Crystal & Symmetry & Case & Theory & Remark & Result \\
\hline
MgHfN$_2$ & I4$_1$/amd & - & MACE-MPA-0 (machine-learned potential) & - & lowest zone-center optical phonon frequency (negative if imaginary) 94.81 cm^-1 \\
Ca$_2$ZnO$_2$Br$_2$ & C2/m & - & DFT-HSE06 & without LO-TO splitting & highest phonon wavenumber at q = 0 (without LO–TO splitting) 669 cm^-1 \\
Ni$_2$FeNbO$_6$ & R3 & at 600 K & r2SCAN+U & - & size of cubic forces relative to harmonic forces in per cent for classical thermal motion 22; 100 × τ$_{4ph}$⁻¹/τ$_{total}$⁻¹ for heat-carrying modes 9; percentage contribution of tunneling to thermal conductivity 16 \\
GeSe (100)/CuInO$_2$ (11-20) interface & - & - & r2SCAN+rVV10 & - & work per unit area to separate the interface into two free surfaces 0.83 J/m2; shortest nearest-neighbor distance across the interface 1.96 Å; interface dipole 0.23 eV \\